DFT results

When rocksalt LaTe in Fm3̄m is calculated with DFT (LDA), the unit cell volume is 254.9 Å³ and the number of atoms in the cell is 8.

We ran HISS on GaCu₂Sr in C2/m and found that its unit cell volume is 170.7 Å³ and its number of formula units Z is 2.

When CaTiPt2Sn in I-4m2 is calculated with PET-OMat-S (machine-learned potential), the volume of the conventional unit cell is 211.4 Å³ and the number of atoms in the cell is 10.

When NbLaBaO₅ in P1̄ is calculated with DFT (r2SCAN), the unit cell volume is 1190 Å³ and the number of atoms in the cell is 80.

We ran DFT (LDA) on ordered Ta₀.₅Nb₀.₅As₀.₅P₀.₅ in Imm2 and found that its unit-cell volume is 128.6 Å³, its number of atoms in the cell is 8 and its volume per atom is 16.07 Å³.

We ran PBE+D3(BJ) on LiPNF in R3m and found that its cell volume (hexagonal axes) is 133.0 Å³ and its number of formula units Z is 3.

We ran hybrid DFT (HSE06) on ZrC₅₃ in F4̄3m and found that its unit cell volume is 1272 Å³ and its number of atoms in the cell is 216.

When Cd₂NF in I4₁/amd is calculated with r2SCAN+rVV10, the cell volume is 228.0 Å³ and the number of atoms in the cell is 16.

When Zn₇Fe in Fm3̄m is calculated with DFT (r2SCAN), the unit cell volume (Z = 4) is 436.2 Å³ and the volume per atom is 13.63 Å³.

We ran DFT-PBE on MoMnSi₂ in P2₁ and found that its conventional cell volume is 106.6 Å³ and its number of atoms in the cell is 8.

We ran r2SCAN+rVV10 on Pm₂BaF₈ in C2/m and found that its cell volume is 324.5 Å³ and its number of formula units Z is 2.

When ordered Ba₀.₅Sr₀.₅IrGe₃ in Amm2 is calculated with DFT (r2SCAN), the unit cell volume (20 atoms) is 415.5 Å³.

We ran DFT (r2SCAN) on IrMn₂ in P4/mmm and found that its volume of the conventional unit cell (Z = 4) is 166.3 Å³.

We ran r2SCAN+rVV10 on BaZnBF₇ in P2₁/m and found that its unit-cell volume is 251.2 Å³ and its number of formula units Z is 2.

When FeCuBaYO₅ in P4mm is calculated with DFT-PBEsol, the unit cell volume is 112.2 Å³, the number of formula units Z is 1 and the volume per atom is 12.46 Å³.

When Zn2CdTe3 in Cmc21 is calculated with DFT (r2SCAN), the unit cell volume (24 atoms) is 735.0 Å³ and the volume per atom is 30.62 Å³.